## amorphous Ge28In18Se54
r2SCAN+rVV10 results
remark: a learned potential made the glass; this method failed its lab check; its conductivities tend to be low
κAF at 600 K: 0.207 W/(m·K)

## CsNd2CuS4 (Cmcm)
r2SCAN+rVV10 results
m*_DOS (electrons): 0.79 m0
300 K effective density of conduction-band states NC: 1.8e+19 per cm³
energy difference between the first and second conduction bands: 0.01 eV
mh*: 2.6 m0
hole DOS mass mdh: 4.7 m0
effective density of states for holes at T = 300 K: 2.5e+20 per cm³

## YScO3 (Ibca)
r2SCAN+rVV10 results
D_calc: 4.54 g/cm³
ΔE vs. competing phases: 38 meV per atom
cohesion energy: 7.30 eV per atom
observed: YScO3 (perovskite, Pnma): density = 4.931 g/cm³ (from unit-cell volume)

## rhombohedral BiIn4SnSe8 (R3m)
r2SCAN+rVV10 results
plasma frequency ωp: 2.40 eV
RMS Fermi velocity: 6.03 ×10⁵ m/s
ρλ: 51.8 ×10⁻¹⁶ Ω m²
plasma frequency along the direction where it is lowest: 2.17 eV
maximum plasma energy ħω_p: 2.82 eV
ρ0λ along the best axis: 39.4 ×10⁻¹⁶ Ω m²

## tetragonal SrPd2AsP (I4mm)
r²SCAN results
imaginary part of the interband dielectric function at 3 eV: 8.8
imaginary part of the interband dielectric function at 5 eV: 6.1

## trigonal La2Au7Zn12 (P-3)
r²SCAN results
EFG tensor eigenvalue Vzz for La: -9.17 ×10²¹ V/m²
EFG asymmetry parameter η at the La site: 0.00
absolute value of eQV_zz/h at the lanthanum nucleus: 45.7 MHz
highest ν_NQR(La): 9.78 MHz

## triclinic CaSn2F6 (P-1), Li_Ca, at the allowed chemical potentials that minimize its formation energy
r2SCAN+rVV10 with HSE06 band edges results
defect formation energy of the +1 charge state for EF at the valence band edge: 1.02 eV
defect formation energy of the 0 charge state for EF at the valence band edge: 1.68 eV
defect formation energy of the -1 charge state for EF at the valence band edge: 2.97 eV

## monoclinic Ca3Ga2N4 (C2/c), temperature: 300 K
r²SCAN results
a-axis lattice thermal conductivity: 4.5 W/(m·K)
lattice thermal conductivity κl in the b direction: 4.4 W/(m·K)
phonon thermal conductivity parallel to c: 5.3 W/(m·K)

## orthorhombic YAuO3 (Pbcm), p-type transport
HSE06 with spin–orbit coupling results
Seebeck coefficient (1e+18 cm⁻³ doping, 300 K): 688 μV/K
Seebeck coefficient (1e+19 cm⁻³ doping, 300 K): 490 μV/K
Seebeck coefficient (1e+20 cm⁻³ doping, 300 K): 297 μV/K
Seebeck coefficient (1e+21 cm⁻³ doping, 300 K): 129 μV/K

## Zn2InSbO6 (R3)
r²SCAN results
EFG tensor eigenvalue Vzz for In: 2.35 ×10²¹ V/m²
EFG asymmetry parameter η at the In site: 0.00
absolute value of eQV_zz/h at the indium nucleus: 43.8 MHz
highest ν_NQR(In): 7.30 MHz
EFG tensor eigenvalue Vzz for Sb: 0.56 ×10²¹ V/m²
EFG asymmetry parameter η at the Sb site: 0.00

## monoclinic Rb3KAs2O5 (Cm)
r²SCAN results
ΔE_hull: 33 meV per atom
cohesion energy: 3.79 eV per atom
D_calc: 3.79 g/cm³

## CsGdCr2O8 (P-3m1)
r²SCAN results
ΔE_hull: 0.0 meV per atom
cohesion energy: 5.26 eV per atom
D_calc: 3.60 g/cm³